1. Bi13O20 (space group I23): HSE06 hybrid DFT (remark: the magnetic order is undecided) largest site-resolved magnetic moment 0.20 Bohr magnetons, magnetization 0.02 T
2. RbScCl3 (space group P63/mmc): r²SCAN+rVV10 (remark: the magnetic order is undecided) largest site-resolved magnetic moment 0.12 Bohr magnetons, magnetization 0.02 T, unsigned degree of spin polarisation at E_F 52 %, energy of the lowest non-ferromagnetic order relative to the ferromagnetic state 1 meV per magnetic atom
3. AlPd₂Mn₂Ge (space group P4/mmm): r2SCAN meta-GGA largest site-resolved magnetic moment 3.87 Bohr magnetons, magnetization 0.00 T, unsigned degree of spin polarisation at E_F 0.00 %, energy of the lowest non-ferromagnetic order relative to the ferromagnetic state -101 meV per magnetic atom